Simulation summary

InCr₂F₆ (C2, no. 5), temperature: 300 K / r²SCAN+U / κL along a in a single 100 nm grain 0.91 W/m-K / κL ∥ b (within one 100 nm grain) 0.93 W/m-K / lattice thermal conductivity along the c axis within a single 100 nm grain 0.44 W/m-K
Mg₃Se₂S (Immm, no. 71) / r²SCAN / E_form -1.52 eV atom⁻¹
Ta4W3Ru (Pmmm) / r²SCAN / unscreened free-electron (Drude) plasma energy 5.79 eV / smallest eigenvalue of the unscreened plasma frequency tensor 5.51 eV / −ε′/ε″ (633 nm) 0.06 / opaque-surface solar absorptance α_sol 37 % / visible light transmittance of a 10 nm film 18 % / average interband contribution to Im(ε) in the 800–2500 nm range 39
Sr₃AlP₃ (Pnma, no. 62) / r²SCAN+rVV10 / avg. on-site spring constant k of Sr 82 N/m / avg. on-site spring constant k of Al 129 N/m / avg. on-site spring constant k of P 107 N/m
B2 cobalt monoaluminide (Pm-3m, no. 221) / PBE / c33 302 GPa / c44 142 GPa / c66 142 GPa
monoclinic TlGaSe2 (C2/c) / r²SCAN, corrected for spin-orbit coupling / calculated Eg^dir 1.57 eV
SiS0.5Se1.5 (Ibam), random alloy / HSE06 / energy of the lowest conduction band near the k-point (0, 1, 0.17) above the valence-band top 2.91 eV
strontium selenogallate (SrGa₂Se₄) (Cccm, no. 66), CB electrons / HSE06 with spin–orbit coupling / S (900 K, doping 1e+18 cm⁻³) -535 μV/K / S (900 K, doping 1e+19 cm⁻³) -341 μV/K / S (900 K, doping 1e+20 cm⁻³) -177 μV/K / S (900 K, doping 1e+21 cm⁻³) -73 μV/K